K2BaSrCl6 (#14) by r2SCAN+rVV10 → calculated min. direct gap 5.91 eV
RuRhAl2 (#123) by r2SCAN → Drude plasma frequency 5.91 eV, root mean square (RMS) electron velocity on the Fermi surface 7.09 ×10⁵ m/s, product of resistivity and mean free path 10.7 ×10⁻¹⁶ Ω m², minimum plasma frequency 5.75 eV, maximum plasma frequency 5.98 eV, product of bulk resistivity and mean free path (ρ_0λ) along the optimal axis 10.1 ×10⁻¹⁶ Ω m²
Pb2Ta2O7 (#227), in the Ca2Ta2O7 lattice by HSE06 → calculated minimum vertical band gap 2.457 eV
Sr2ZnGe2O7 (P-421m), at 300 K by r2SCAN → lattice component of thermal conductivity (κ_l) 1.2 W/m·K, κ_lat without phonon-isotope scattering 1.2 W/m·K, lattice thermal conductivity κ_L for 100 nm grains 1.0 W/m·K, thermal diffusivity due to phonons 0.54 mm²/s, isochoric heat capacity per unit volume 2.17 MJ/(m³ K), heat-capacity-weighted anharmonic phonon linewidth as a percentage of frequency 7.1
VPd3Au2 (#65) by BEEF-vdW (remark: not the ground state) → formation energy -0.14 eV atom⁻¹
ordered Hf0.75Zr0.25O2 (#1) by r2SCAN → √⟨u_a²⟩ of Hf at 298 K 0.053 angstrom, rms displacement u_rms of Hf along [010] at T = 298 K 0.053 angstrom, r.m.s. amplitude of thermal vibration of Hf along the c-axis at T = 298 K 0.052 angstrom, √⟨u_a²⟩ of Zr at 298 K 0.054 angstrom, rms displacement u_rms of Zr along [010] at T = 298 K 0.055 angstrom, r.m.s. amplitude of thermal vibration of Zr along the c-axis at T = 298 K 0.053 angstrom
Rh6CuIn5 (#65) by r2SCAN → ρλ along the worst axis 24.0 ×10⁻¹⁶ Ω m²
Na6Cu3Ti2SnO12 (#12) by HSE06, on the structure from r2SCAN → electronic part of the relative permittivity (ε_el) 3.86
Sr2Rh3Sb (P63/mmc) by r2SCAN (remark: metallic, and in good metals electrons carry most of the heat) → B/G 2.60, speed of longitudinal sound waves 4.36 km s⁻¹, shear sound velocity 2.20 km s⁻¹, Debye velocity 2.47 km s⁻¹, θ_D 268 K, κ_L,min 0.65 W/m·K
Sc2S3(111) on a LaCuO2(11-20) substrate by r2SCAN+rVV10 → work of separation 1.20 J/m^2, minimum distance across the interface d_min 1.97 angstrom, dipole-induced potential shift at the interface 2.13 eV
Cu2CdSnS2Se2 (#42), substitutional bismuth impurity at the tin site (BiSn), 1 out of 4 by optB86b-vdW (remark: doubtful: it includes the strain energy of another functional's geometry) → substitution energy 1.06 eV
Ag3SbSe2S2 (#5), vacant sulfur site (VS), growth conditions most conducive to defect formation by r2SCAN+rVV10 with HSE06 band edges (remark: further charges may be stable) → formation energy with the Fermi level at midgap 0.65 eV
CaAu2F8 (#97) by r2SCAN → frequency of the most intense IR-active phonon 570 cm^-1, intensity of the strongest IR band 698 km/mol, sum of infrared (IR) band intensities 2136 km/mol, ω_LO,max 631 cm^-1
Au3Ge2Sb2 (P-1) by r2SCAN → ρλ along the worst axis 15.4 ×10⁻¹⁶ Ω m²
monoclinic Ga2O3, lithium–beryllium complex (LiGa–BeGa) by HSE06 (remark: shallow levels aren't counted) → lowest stable charge state q_min -3 e
amorphous Al94Nb6 oxide by r2SCAN (remark: a learned potential made the glass) → static dielectric constant 8.957
NH4LuP2O7 (#14) by r2SCAN → distance to the convex hull 0.0 meV atom⁻¹, E_coh 5.10 eV atom⁻¹, crystallographic density D_x 3.51 g/cm³
ordered Ga0.5Al0.5P (#115) by r2SCAN → total magnetic moment per atom 0.00 Bohr magnetons per atom
Al2TeSe2 (#1) by HSE06 → formation energy -0.84 eV atom⁻¹
CuTaO3F (#2) by HSE06 → largest absolute integrated magnetization in any Cu atomic sphere 0.77 μB, largest absolute integrated magnetization in any O atomic sphere 0.11 μB
gamma TiAl by GAM → lowest q = 0 optical phonon frequency ν_opt (minus sign if imaginary) 296.8 cm^-1
Al2V2O7 (C2/c) by r2SCAN+U → shear modulus 56 GPa, tensile modulus 148 GPa
(100)-oriented KPrF4 surface (#62), terminated by half a plane of F, with 2 F and F beneath, from the bulk band edges by HSE06 (remark: 4f levels left out) → surface ionization potential 9.65 eV
P42/mnm GeO2(110) on Pnma LaYO3(001), fit 2 by r2SCAN+rVV10 → work of separation 2.62 J/m^2, minimum distance across the interface d_min 1.80 angstrom
Ba2Pt6SbP (C2/m) by r2SCAN → unscreened Drude plasma energy 3.55 eV, lowest principal unscreened plasma frequency 3.34 eV, lowest plasmon energy 11.57 eV, plasmonic quality factor −ε_1/ε_2 at 633 nm 0.00, absorptance averaged over the solar spectrum in the opaque limit 45 %, daylight transmittance of a 10 nm film 27 %
Zr3Rh2AuAl3 (#189), neutral interstitial nitrogen atom (N_i), 27-atom supercell, referenced to the pure elements by rMS-RPBEl (remark: doubtful: it includes the strain energy of another functional's geometry) → energy of formation -0.42 eV
Ca4Sn2N (I41/amd), (001) surface, 21.5 Å film by TM → mean density of states in a window of roughly ±0.2 eV centred on E_F 0.574 states/eV per atom
Na3TaSeS3 (R3m) by r2SCAN+rVV10 → distance to the convex hull 109 meV atom⁻¹, E_coh 4.14 eV atom⁻¹, crystallographic density D_x 2.16 g/cm³, formation enthalpy with spin-orbit coupling -1.185 eV atom⁻¹
TiTaCu2Ge4 (#99) by r2SCAN → elastic tensor component C11 248 GPa, elastic tensor component C12 104 GPa, elastic tensor component C13 96.2 GPa, elastic tensor component C33 211 GPa, elastic tensor component C44 100 GPa, elastic tensor component C66 116 GPa
(10-11)-oriented Pt2Sn3 surface (#167), 8.3 Å slab by r2SCAN → surface formation energy 1.00 J/m^2
C20H15BrN2OS (P-1) by r2SCAN+rVV10 shifted to the HSE06 gap → absorption threshold for vertical transitions at α = 1 μm⁻¹ 3.51 eV, calculated blueshift of the absorption onset from the bandgap 0.02 eV, absorption threshold for vertical transitions at α = 10 μm⁻¹ 3.79 eV, α_direct at λ = 589 nm 0.00 per μm, ideal PCE at 0.5 μm absorber thickness (direct transitions only) 1.2 %
Zr5Al2C3 (#166) by r2SCAN → volume-normalized absorption cross section of a small nanosphere in water (400–700 nm) 14 μm²/μm³, volume-normalized absorption cross section of a small nanosphere in water (700–1350 nm) 6.7 μm²/μm³